Computed values

Compound  Space group  Functional  Result
La2O2Se  I4/mmm  r²SCAN  energy of formation -3.39 eV per atom
Ge2SiF8  C2/m  HSE  calculated band gap 6.20 eV
LaY2InN  P4/mmm  r²SCAN  states at the Fermi level 0.41 per eV per atom
CaAu2InAl  P4/nmm  r²SCAN  quadrupole coupling size (In) 76.6 MHz; highest NQR line (In) 12.8 MHz; field gradient Vzz (Al) -0.88 ×10²¹ V/m²; field gradient's asymmetry (Al) 0.00; quadrupole coupling size (Al) 3.11 MHz; highest NQR line (Al) 0.933 MHz
I-42d SiO2(110) on Ibam SiSe2(110)  -  r2SCAN+rVV10 with HSE06 band edges  valence offset (film less substrate) -4.52 eV; conduction offset (film less substrate) 0.654 eV
PdAg12Au3  P4/mmm  r²SCAN  unscreened plasma energy of free electrons 7.12 eV; plasmonic quality −ε1/ε2 at 633 nm 3.7; sunlight absorbed by an opaque piece 16 %; daylight through a 10 nm film 53 %; width of hyperbolic range 0.00 eV; mean interband ε2 from 800 to 2500 nm 21
LiAgPuS3  P2_1/m  r²SCAN  hole mass (along a) 1.1 m_e; hole mass (along b) 2.6 m_e; hole mass (normal to the ab plane) 28 m_e
Ru  R-3m  r²SCAN  energy of formation 0.04 eV per atom